Computed values

ScPt2Zn3 (space group P6/mmm), +1% biaxial strain in the (0001) plane
functional: GGA-PBEsol
lowest zone-center optical phonon frequency (negative if imaginary): 38.48 cm^-1

AuReO4 (space group I-4)
functional: GGA-PBEsol
lowest zone-center optical phonon frequency (negative if imaginary): -65.38 cm^-1
orientationally averaged electronic relative permittivity εr,∞: 4.796
long-wavelength index of refraction (isotropic average): 2.190

GaBAs2 (space group R3m, rhombohedral), under an applied pressure of 2.5 GPa
functional: GGA-PBEsol
lowest zone-center optical phonon frequency (negative if imaginary): 78.73 cm^-1

Ag5FI4 (space group I4/mmm, tetragonal)
functional: GFN1-xTB (tight binding)
lowest zone-center optical phonon frequency (negative if imaginary): -73.66 cm^-1